AM05 predicts that NbV$_4$Rh in F$\bar{4}$3m has a mean density of states in a window of roughly ±0.2 eV centred on E$_F$ of 1.288 states/eV per atom.
DFT (r2SCAN) predicts that Ti4AlN2 in Cmcm has a density of 4.67 g/cm3, an E$_{compound}$ − E$_{competing}$ phases of 73 meV atom⁻¹, a cohesive energy of 5.85 eV/atom and a DOS at the Fermi level of 0.46 per eV per atom.
DFT (r2SCAN) gives Ca$_2$VO$_3$(AsO$_4$) in Cm (at 300 K) a constant-volume heat capacity of 2.11 MJ/(m³ K).
HSE06+SOC gives holes in Zn$_2$TeSe in P$\bar{4}$m2 a thermopower at 600 K for a doping level of 1e+18 cm⁻³ of 532 uV/K, a thermopower at 600 K for a doping level of 1e+19 cm⁻³ of 341 uV/K, a thermopower at 600 K for a doping level of 1e+20 cm⁻³ of 180 uV/K and a thermopower at 600 K for a doping level of 1e+21 cm⁻³ of 68 uV/K.
DFT (r2SCAN) predicts that Cs$_2$PbF$_5$ in Immm has an avg. Bader vol. (Cs) of 37.7 Å3, an avg. Bader vol. (Pb) of 17.4 Å3 and an avg. Bader vol. (F) of 18.4 Å3.
rev-vdW-DF2 gives MgCd$_5$Ir$_4$Ag$_2$ in I4/mmm a mean density of states in a window of roughly ±0.4 eV centred on E$_F$ of 0.560 states/eV per atom.
DFT (r2SCAN) predicts that Zr$_3$Rh$_2$IrGa$_3$ in P$\bar{6}$2m has an ε$_1$ at 633 nm of 16 and an absorptive part ε$_2$ of the complex permittivity for 633 nm light of 20.
r2SCAN+U gives Ca$_2$FeGaO$_6$ in P2$_1$/c a shear modulus G of 90 GPa and an E of 228 GPa.